Calculated properties

zinc-blende GaP in F-43m / r2SCAN / volume of the conventional unit cell 162.0 Å³ / number of formula units Z 4
Hg2MgS3 in Cc, #9 / MACE-MPA-0 (machine-learned potential) / unit-cell volume 617.8 Å³ / number of atoms in the cell 24
Pb5Sn3S2Se2Te4 in P1, #1 / MACE-MPA-0 (machine-learned potential) / unit-cell volume (Z = 1) 503.2 Å³ / volume per atom 31.45 Å³
Pt2HfS3Se3 in Cm, #8 / r2SCAN+D3(BJ) / volume of the conventional unit cell 386.4 Å³ / number of atoms in the cell 18